r2SCAN+rVV10 shifted to the HSE06 gap gives Hg2I3Cl (Pmm2, orthorhombic) a calculated offset of the absorption onset above the band gap of 0.13 eV, an energy at which direct absorption first reaches 10 per micrometre of 2.92 eV, an α at 589 nm (direct transitions only) of 2.0 per μm and an ideal solar cell efficiency η (thickness L = 0.5 μm, direct absorption) of 21.7 %.
Boltzmann equation in r2SCAN+rVV10 gives Bi3AsTe6 (R3m, rhombohedral) a mean relative spectral width of the phonon modes at room temperature from Boltzmann transport theory at the r²SCAN level of 22.61 %.
r2SCAN meta-GGA gives Ag8Au4Bi (Pmm2, orthorhombic) a mean net atomic charge of Ag from Bader analysis of 0.12 e, a mean net atomic charge of Au from Bader analysis of -0.31 e and a mean net atomic charge of Bi from Bader analysis of 0.25 e.
r2SCAN meta-GGA predicts that Ca4PdN2 (Cmcm, orthorhombic) has an avg. Bader vol. (Ca) of 14.1 Å³, an avg. Bader vol. (Pd) of 36.2 Å³ and an avg. Bader vol. (N) of 22.0 Å³.
r2SCAN meta-GGA gives IrPt3 (R-3m) a N(E_F) of 1.51 per eV per atom.
r2SCAN meta-GGA predicts that La6Ag3N2 (I4/mmm) has a spectral extent of optical hyperbolicity of 0.00 eV and a mean interband ε″ (800–2500 nm) of 33.
r2SCAN meta-GGA gives SrCa2Ga4 (Immm, orthorhombic) (+3.6% equibiaxial strain in (001), other strain components zero) a D(E) averaged from about 0.2 eV below to about 0.2 eV above E_F of 0.547 states/eV per atom, an energy difference ΔE with respect to the unstrained lattice of 19.60 meV/atom and a mean in-plane stress σ_∥ (positive = tensile) of 3.001 GPa.
r2SCAN meta-GGA gives Y_Al in amorphous AlN (atomic ratio Al:N = 50:50) (average over sites) (remark: the same calculation in HSE06 failed its lab check in oxides; a learned potential made the glass) a charge-state transition level (0/+) referenced to the VBM of 0.11 eV and an acceptor ionization energy (-/0) of 2.67 eV.
r2SCAN + SOC predicts that C8HCsN4O2 (P-1) has an undoped Seebeck coefficient along the best-conducting direction at 900 K of 969 uV/K, an intrinsic thermopower along the second most conductive direction at 900 K of -110 uV/K and an intrinsic Seebeck coefficient along the least conductive principal axis at 900 K of 742 uV/K.
r2SCAN meta-GGA predicts that Ca2ZnMoN4 (Pmn21) has a spontaneous polarisation of 97.3 μC/cm2, an upper bound on the polarization switching barrier of 178 meV/atom, an upper bound on the polar well depth of 178 meV/atom, an upper bound on the theoretical polarization switching field of 37.5 MV/cm and an energy difference ΔE (non-polar reference minus polar structure) of 178 meV/atom.
r2SCAN+U gives schafarzikite-type NiSb2O4 an abs(C_Q) for Sb of 503 MHz and a highest Sb NQR frequency of 150 MHz.
r2SCAN+U gives Li8CoO5F (P1) a distance between the nearest cobalt and oxygen atoms of 1.80 angstrom, a distance between the nearest lithium and oxygen atoms of 1.85 angstrom and a distance between the nearest lithium and fluorine atoms of 2.01 angstrom.